{"formula": "trigonal Ca2Bi2Se5", "sg": "P-3m1, trigonal", "case": "T/K = 300", "xc": "r2SCAN+rVV10", "cutoff frequency for 50% of the phonon heat transport [cm⁻¹]": 37, "cutoff frequency for 90% of the phonon heat transport [cm⁻¹]": 113}
{"formula": "TiSnO4", "sg": "I-4m2", "case": "at 300 K", "xc": "r2SCAN meta-GGA", "cutoff frequency for 50% of the phonon heat transport [cm⁻¹]": 88, "cutoff frequency for 90% of the phonon heat transport [cm⁻¹]": 252}
{"formula": "orthorhombic YPS", "sg": "Pnma, orthorhombic", "case": "T/K = 300", "xc": "r2SCAN meta-GGA", "cutoff frequency for 50% of the phonon heat transport [cm⁻¹]": 83, "cutoff frequency for 90% of the phonon heat transport [cm⁻¹]": 180}
{"formula": "rhombohedral Ba3LaInS6", "sg": "R-3c, rhombohedral", "case": "T/K = 600", "xc": "r2SCAN+rVV10", "cutoff frequency for 50% of the phonon heat transport [cm⁻¹]": 35, "cutoff frequency for 90% of the phonon heat transport [cm⁻¹]": 124}